First-principles data

According to r²SCAN shifted to the HSE06 gap, Pt2PdCdO6 (space group Cmmm) has a calculated offset of the absorption onset above the band gap of 0.25 eV, a lowest photon energy with direct absorption coefficient α_dir ≥ 10 μm⁻¹ of 2.74 eV, a direct absorption coefficient at 589 nm of 0.13 per μm and a η_max of an ideal 0.5 μm thick solar cell (direct transitions only) of 14.3 %.